## CuLuO₂ (P6₃/mmc, No. 194), temperature: 300
r²SCAN results
lattice thermal conductivity along c at 300 K by the Boltzmann equation in r2SCAN: 23.09 W/(m K)

## LuS₂ (C2/m, No. 12), temperature: 300
r²SCAN results
lattice thermal conductivity along c at 300 K by the Boltzmann equation in r2SCAN: 6.63 W/(m K)

## K2Ba4Sn7Sb2O24 (P-1), temperature: 300
r²SCAN results
lattice thermal conductivity along c at 300 K by the Boltzmann equation in r2SCAN: 5.23 W/(m K)

## BeZnO₂ (I4̄2d, No. 122), temperature: 300
r²SCAN results
lattice thermal conductivity along c at 300 K by the Boltzmann equation in r2SCAN: 23.45 W/(m K)

## AlSi₂ON₃ (P2₁/m, No. 11), temperature: 300, grain: 20
r²SCAN results
lattice thermal conductivity along c at 300 K by the Boltzmann equation in r2SCAN: 80.81 W/(m K)

## Mg₃SeS₂ (P3̄m1, No. 164), temperature: 300
r²SCAN results
lattice thermal conductivity along c at 300 K by the Boltzmann equation in r2SCAN: 5.00 W/(m K)

## InGa3As4 (I-42m), temperature: 300
r2SCAN+rVV10 results
lattice thermal conductivity along c at 300 K by the Boltzmann equation in r2SCAN: 20.94 W/(m K)
rise in the lattice thermal conductivity in r2SCAN with dispersion forces at 300 K with one isotope of each element: 0.8 %

## BeMgO₂ (I4̄2d, No. 122), temperature: 300, grain: 20
r2SCAN+rVV10 results
lattice thermal conductivity along c at 300 K by the Boltzmann equation in r2SCAN: 30.14 W/(m K)

## Al₄ZnON₄ (R3m, No. 160), temperature: 300, grain: 20
r²SCAN results
lattice thermal conductivity along c at 300 K by the Boltzmann equation in r2SCAN: 23.98 W/(m K)

## Sc2S3 (C2/m), temperature: 300
r²SCAN results
lattice thermal conductivity along c at 300 K by the Boltzmann equation in r2SCAN: 4.26 W/(m K)